DFT results

1. C2/m Ni3Sn4(001) on Fm-3m MgO(100): r²SCAN+rVV10 (remark: this method failed a lab check: work of separation) W_sep 0.869 J/m^2
2. NaTlUBr6 [P-31c]: r²SCAN+U effective density of states for holes at T = 300 K 3.6e+19 cm⁻³, energy offset ΔE to the next same-spin valence band 0.00 eV, energy distance to the opposite-spin VBM 0.37 eV
3. Li4CeP2 [R-3m]: HSE06 computed VBM–CBM gap 0.00 eV
4. Cr2Mn3Al [P4/mmm]: PET-OMat-S (machine-learned potential) (remark: without LO-TO splitting) highest-frequency Γ mode without LO–TO splitting 372 1/cm
5. rhombohedral Cs4PbBr6: r²SCAN+rVV10 Pb–Br nearest-neighbor distance 3.03 Å, Cs–Br nearest-neighbor distance 3.55 Å
6. cubic GaN(100)/tetragonal GeO2(100) heterointerface: r²SCAN+rVV10 with HSE06 band edges valence band offset ΔE_v (positive if lower in GeO2) 1.22 eV, conduction band offset ΔE_c (positive if lower in GeO2) 0.48 eV
7. ZrAlC2 [P4/mmm]: LDA heat of formation -0.02 eV/atom
8. AgMgInS3 [Cm]: r²SCAN+rVV10 BTE-calculated LTC along the a axis at 300 K using r2SCAN 1.44 W m⁻¹ K⁻¹, r2SCAN lattice thermal conductivity κ_L in the b direction at 300 K from the phonon Boltzmann equation 2.43 W m⁻¹ K⁻¹, r2SCAN BTE lattice thermal conductivity along c at 300 K 1.23 W m⁻¹ K⁻¹, MFP below which phonons contribute 50% of κ_lat at 300 K (r²SCAN, BTE) 16.1 nm, directionally averaged lattice thermal conductivity κ_l at 300 K for a monoisotopic composition (Peierls–Boltzmann equation, r2SCAN) 1.68 W m⁻¹ K⁻¹, proportion of heat-carrying phonon scattering due to four-phonon interactions in an r2SCAN BTE calculation at 300 K 34.6 %
9. Zr2Ni4ZnAl [P-3m1], (10-10) surface, 3.5 Å film: HSE06 mean density of states in a window of roughly ±0.2 eV centred on E_F 0.573 states/eV per atom
10. NbRuCoAl9 [R3]: PBEsol mass per unit volume 4.644 g/cc, mean nearest-neighbor separation 2.597 Å, a 4.894 Å, c-axis length 25.64 Å, mean distance between the niobium site and the 12 closest atoms 2.801 Å
11. Si5C4Ge [I-4]: PBEsol heat of formation 0.01 eV/atom
12. K2PbZn2Se4 [C2/m]: r²SCAN+rVV10 volume 27.2 Å³/atom
13. NiAs-type CoSb: r2SCAN heat of formation -0.03 eV/atom [experimental value: formation enthalpy -42 kJ/mol]
14. La3Ga4Sn2 [C2/m]: r2SCAN G 47.3 GPa, elastic modulus 114 GPa, ν 0.20, mass per unit volume 6.65 g/cc, bulk modulus under hydrostatic loading 62.3 GPa, universal anisotropy index A^U 0.76
15. PrAuSn [P6_3mc], mobile holes (h⁺): HSE06 peak thermoelectric power factor per relaxation time at 300 K 0.82 ×10¹⁰ W/(m K² s), peak thermoelectric power factor per relaxation time at 600 K 2.0 ×10¹⁰ W/(m K² s), peak thermoelectric power factor per relaxation time at 900 K 7.8 ×10¹⁰ W/(m K² s)
16. Ca2IrPtGe4 [Amm2]: r2SCAN computed VBM–CBM gap 0.00 eV